Calculated properties

DFT (PBEsol) run on rhombohedral CdPb₃Se₂Te₂ (R-3m, no. 166) finished: unit-cell volume (hexagonal axes, Z = 3) = 698.3 Å³
MS-PBEl run on orthorhombic BiLa₂O₄SbTe₂ (Amm2, no. 38) finished: volume of the conventional unit cell (Z = 2) = 419.1 Å³, volume per atom = 20.95 Å³
MACE-MPA-0+D3(BJ) (machine-learned potential) run on rhombohedral As₃Ga₄In₃Sb₄ (R3m, no. 160) finished: unit cell volume (hexagonal axes, Z = 3) = 1205 Å³, volume per atom = 28.68 Å³
DFT (PBEsol) run on monoclinic Al₂Ga₃P₂Sb₃ (Cm, no. 8) finished: volume of the conventional unit cell = 500.9 Å³, number of formula units Z = 2, volume per atom = 25.05 Å³
r2SCAN meta-GGA run on orthorhombic AlAs₄In₄P (Imm2, no. 44) finished: unit cell volume = 533.2 Å³, number of atoms in the cell = 20
MACE-MPA-0 (machine-learned potential) run on tetragonal GaRhSr (P4/nmm, no. 129) finished: volume of the unit cell = 148.0 Å³, number of atoms in the cell = 6, volume per atom = 24.66 Å³
DFT-LDA run on tetragonal C₂Hf₃N₂Nb (P4/mmm, no. 123) finished: unit cell volume (Z = 1) = 90.73 Å³, volume per atom = 11.34 Å³
MACE-MPA-0 (machine-learned potential) run on Mg3STe2 (I-4m2) finished: unit-cell volume = 365.5 Å³, number of formula units Z = 2, volume per atom = 30.46 Å³
GFN1-xTB (tight binding) run on Ag5FBr4 (I4/mmm) finished: cell volume (Z = 2) = 491.6 Å³, volume per atom = 24.58 Å³
DFT-LDA run on orthorhombic B₄NP₃ (Imm2, no. 44) finished: cell volume = 224.6 Å³, number of formula units Z = 2
HISS+SOC run on tetragonal Hf₂O₇Pb₂Sr (I4/mmm, no. 139) finished: unit cell volume = 351.6 Å³, number of formula units Z = 2
SevenNet-0 (machine-learned potential) run on hexagonal Al₅Mn (P-62m, no. 189) finished: unit cell volume (Z = 1) = 89.41 Å³
PET-OMat-S (machine-learned potential) run on rhombohedral As₂Ga₃InSb₂ (R3m, no. 160) finished: cell volume (hexagonal axes, 24 atoms) = 682.9 Å³
r²SCAN+rVV10 run on monoclinic Ba₃HfO₁₅Ta₄ (Pc, no. 7) finished: cell volume = 640.8 Å³, number of atoms in the cell = 46, volume per atom = 13.93 Å³
r2SCAN meta-GGA run on Sc3YAl2N6 (P-3m1) finished: unit cell volume = 130.8 Å³, number of formula units Z = 1
BEEF-vdW run on Ti2WAl2 (C2/m) finished: cell volume V (Z = 2) = 161.0 Å³
r2SCAN meta-GGA run on orthorhombic CuS₃TiTl (Cmcm, no. 63) finished: volume of the conventional unit cell = 481.2 Å³, number of atoms in the cell = 24
r²SCAN+rVV10 run on rhombohedral Hg₅SSe₄ (R3m, no. 160) finished: volume of the conventional unit cell (hexagonal axes) = 849.0 Å³, number of formula units Z = 3, volume per atom = 28.30 Å³
DFT (PBEsol) run on monoclinic HfMo₄O₁₆Zr (C2/m, no. 12) finished: cell volume = 717.2 Å³, number of formula units Z = 2
PBE+U run on cubic Co₃CuO₁₂Ru₄ (Im-3, no. 204) finished: unit-cell volume (Z = 2) = 418.4 Å³
MACE-MPA-0 (machine-learned potential) run on hexagonal C₂CrN₂Nb₃ (P-6m2, no. 187) (remark: not the ground state) finished: unit-cell volume (8 atoms) = 85.81 Å³, volume per atom = 10.73 Å³
PET-OMAD-S+D3(BJ) (machine-learned potential) run on TaSe2H (R3m) finished: cell volume (hexagonal axes, 12 atoms) = 186.5 Å³
r2SCAN meta-GGA run on tetragonal CMn₄Rh₅ (P4₂/m, no. 84) finished: unit cell volume (40 atoms) = 533.6 Å³
GFN1-xTB (tight binding) run on monoclinic Nb₃Se₈Ta (P2/m, no. 10) finished: cell volume V = 221.7 Å³, number of atoms in the cell = 12